First-principles data

In<sub>5</sub>Sn<sub>7</sub> [Pmm2, #25]; r²SCAN; N_5s(E<sub>F</sub>) of In in states/(eV·In atom) 0.12; N_5p(E<sub>F</sub>) of In in states/(eV·In atom) 0.30; N_5s(E<sub>F</sub>) of Sn in states/(eV·Sn atom) 0.084; N_5p(E<sub>F</sub>) of Sn in states/(eV·Sn atom) 0.43
Tl3RhCl7 [Cm]; r2SCAN+rVV10; N_6s(E<sub>F</sub>) of Tl in states/(eV·Tl atom) 0.64; N_6p(E<sub>F</sub>) of Tl in states/(eV·Tl atom) 0.039; N_4d(E<sub>F</sub>) of Rh in states/(eV·Rh atom) 1.35; N_3p(E<sub>F</sub>) of Cl in states/(eV·Cl atom) 0.52
Fe7Ge4 [P-6m2]; r²SCAN; N_3d(E<sub>F</sub>) of Fe in states/(eV·Fe atom) 0.54; N_4s(E<sub>F</sub>) of Ge in states/(eV·Ge atom) 0.036; N_4p(E<sub>F</sub>) of Ge in states/(eV·Ge atom) 0.19
Ti<sub>12</sub>In<sub>3</sub>Bi [Pmmm, #47]; r²SCAN; N_3d(E<sub>F</sub>) of Ti in states/(eV·Ti atom) 0.87; N_5s(E<sub>F</sub>) of In in states/(eV·In atom) 0.015; N_5p(E<sub>F</sub>) of In in states/(eV·In atom) 0.24; N_6s(E<sub>F</sub>) of Bi in states/(eV·Bi atom) 0.009; N_6p(E<sub>F</sub>) of Bi in states/(eV·Bi atom) 0.10